Calculated properties

crystal & symmetry & case & theory & remark & result \\
\hline
monoclinic MgZr$_2$Nb & C2/m & - & r2SCAN meta-GGA & - & real relative permittivity (n² − k²) at 633 nm -7.2; dielectric loss factor ε″ at 633 nm wavelength 25 \\
h-BN monolayer in contact with Re(10$\bar{1}$0) & - & - & r²SCAN+rVV10 & - & unrelaxed W$_{sep}$ 0.737 J m⁻²; monolayer–substrate separation 2.926 Å; WF of the contact 4.808 eV; vacuum level with the sheet relative to that without it -1.099 eV \\
rhombohedral YHfZr$_2$N$_4$ & R3m & - & r2SCAN meta-GGA & - & density of states at the Fermi level 0.29 per eV per atom \\
amorphous Sr$_{0.48}$Si$_{0.47}$Ti$_{0.05}$O$_x$N$_y$ (N/(N+O) = 0.27) & - & - & r2SCAN meta-GGA & a learned potential made the glass & energy of formation (E$_{form}$) -2.620 eV per atom \\
Sc5Zr5Sb6 & Amm2 & - & r2SCAN meta-GGA & - & product of resistivity and electron mean free path along the least favourable axis 38.9 ×10⁻¹⁶ Ω m² \\
monoclinic Bi$_3$O$_4$Cl & C2/c & 300 K & r2SCAN meta-GGA & - & single-grain lattice thermal conductivity κ$_l$ (a axis, 100 nm grain) 0.57 W/m·K; grain-interior phonon thermal conductivity parallel to b at 100 nm grain size 0.90 W/m·K; c-axis lattice thermal conductivity of a single 100 nm grain 1.4 W/m·K \\
delafossite CuAlO$_2$ & R$\bar{3}$m & - & r2SCAN meta-GGA & - & theoretical band-gap energy 2.24 eV \\
Rb2LuScS4 & P-3m1 & - & r²SCAN+rVV10 & - & E$_f$ -2.07 eV per atom \\